Ge4I3Br5 (Cm, no. 8) | rVV10 | unit-cell volume: 782.0 Å³ | number of atoms in the cell: 24
AgRb2SbCl6 (Fm-3m, no. 225) | PET-MAD-S 1.6 (machine-learned potential) | unit-cell volume: 1200 Å³ | number of atoms in the cell: 40
AuBeC2N3 (Pmmn, no. 59) | r2SCAN+rVV10 | unit-cell volume: 196.3 Å³ | number of atoms in the cell: 14
V4Ni2O9 (P-3c1, no. 165) | r2SCAN+rVV10 | unit-cell volume: 288.0 Å³ | number of formula units Z: 2 | volume per atom: 9.600 Å³
Cs3Sb2I9 (P-3m1) | r2SCAN+D3 | unit-cell volume (Z = 1): 641.5 Å³
AlInAs2 (F-43m, no. 216) | DFT-PBEsol | unit-cell volume: 1629 Å³ | number of formula units Z: 16
Au2HPS4 (P1, no. 1) | PET-MAD-S 1.6 (machine-learned potential) | unit-cell volume: 194.9 Å³ | number of formula units Z: 1 | volume per atom: 24.37 Å³
AlGaMgO4 (Imma, no. 74) | DFT-PBEsol | unit-cell volume (Z = 4): 279.5 Å³ | volume per atom: 9.983 Å³
InMn2CuTe4 (I-42m, no. 121) | r2SCAN+rVV10 | unit-cell volume (16 atoms): 483.6 Å³ | volume per atom: 30.23 Å³
Fe3UB2 (P6/mmm, no. 191) | PBEsol+SOC | unit-cell volume (6 atoms): 61.69 Å³
BeCd15Mg8Se16S8 (P1, no. 1) | HSEsol | unit-cell volume: 1221 Å³ | number of atoms in the cell: 48
CuAgAl2 (P-6m2, no. 187) | DFT (LDA) | unit-cell volume: 57.17 Å³ | number of formula units Z: 1
MoWSe4 (Pmmn, no. 59) | MACE-MPA-0+D3(BJ) (machine-learned potential) | unit-cell volume: 247.4 Å³ | number of formula units Z: 2
NbTiB (P3m1, no. 156) | PET-MAD-S 1.6 (machine-learned potential) | unit-cell volume: 43.06 Å³ | number of formula units Z: 1 | volume per atom: 14.35 Å³
ZrBi (Cmcm) | DFT-r2SCAN | unit-cell volume (Z = 12): 608.9 Å³
Ti2Ru2In (P4/mbm) | DFT-r2SCAN | unit-cell volume (10 atoms): 163.3 Å³
Lu2BaSe4 (Cmcm, no. 63) | DFT-r2SCAN | unit-cell volume: 781.8 Å³ | number of formula units Z: 4
mercury(I) oxide (Hg2O) (Pccn, no. 56) | r2SCAN+rVV10 | unit-cell volume (Z = 4): 240.7 Å³
IrTiO4 (Cmmm, no. 65) | DFT-PBEsol | unit-cell volume (Z = 2): 126.1 Å³ | volume per atom: 10.51 Å³
ZnRu4La2Ge3 (P-4m2, no. 115) | MACE-MPA-0 (machine-learned potential) | unit-cell volume: 189.0 Å³ | number of atoms in the cell: 10
AgRu2Nb (Fm-3m, no. 225) | DFT-PBEsol | unit-cell volume: 241.2 Å³ | number of atoms in the cell: 16 | volume per atom: 15.07 Å³
V2ZrN3 (Immm, no. 71) | MACE-MPA-0 (machine-learned potential) | unit-cell volume: 120.1 Å³ | number of atoms in the cell: 12
HfTiPt9In (I4/mmm) | optPBE-vdW | unit-cell volume: 783.8 Å³ | number of atoms in the cell: 48
CdZnMg2S4 (Cm, no. 8) | SevenNet-0 (machine-learned potential) | unit-cell volume: 369.4 Å³ | number of atoms in the cell: 16